Computed values

According to r2SCAN+U, a neutral La vacancy in LaCrTeO6 (P-31c) (La-rich) has a change in net magnetic moment of 1 Bohr magnetons.

At the r²SCAN level, a neutral Si vacancy in Ba3Ta6Si4O26 (P-62m) (Si-rich) shows a change in net magnetic moment of 0.0 Bohr magnetons.

At the r²SCAN level, a neutral Y monovacancy in Y₂SrSi₃O₁₀ (No. 11) (Y-rich) shows a change in net magnetic moment of 1 Bohr magnetons.

At the r2SCAN+U level, a neutral O monovacancy in spinel Ni₂GeO₄ (O-rich) shows a change in net magnetic moment of 0.0 Bohr magnetons.

According to r²SCAN, a neutral Mg monovacancy in huanzalaite (WMgO₄) (Mg-rich) has a change in net magnetic moment of 0.0 Bohr magnetons.

According to r²SCAN, a neutral Sn monovacancy in Sn₂Sr₃O₇ (No. 63) (Sn-rich) has a change in net magnetic moment of 0.0 Bohr magnetons.

At the r²SCAN level, a neutral Ge monovacancy in melilite-type ZnSr₂Ge₂OS₆ (Ge-rich) shows a change in net magnetic moment of 0.0 Bohr magnetons.

According to r2SCAN+rVV10, a neutral Cd monovacancy in Cd₄MgS₅ (No. 160) (3a site (0, 0, 0.8), Cd-rich conditions) has a change in net magnetic moment of 0.0 Bohr magnetons.

At the r²SCAN level, a neutral Mg monovacancy in VMg₂BiO₆ (No. 63) (Mg-rich) shows a change in net magnetic moment of 0.0 Bohr magnetons.

According to r2SCAN+U, a neutral O monovacancy in BaCo₂As₂O₈ (No. 148) (6c position, (x, y, z) = (0, 0, 0.35), oxygen-rich environment) has a change in net magnetic moment of 0.0 Bohr magnetons.

According to r²SCAN, a neutral O vacancy in CuZnTi(PO4)3 (R3c) (site 18b at 0.13 0.47 0.12, O-rich) has a change in net magnetic moment of 0.0 Bohr magnetons.

According to r²SCAN, a neutral Si monovacancy in Rb₆Si₁₀O₂₃ (No. 38) (8f site at (0.19, 0.2, 0.97), Si-rich conditions) has a change in net magnetic moment of 0.0 Bohr magnetons.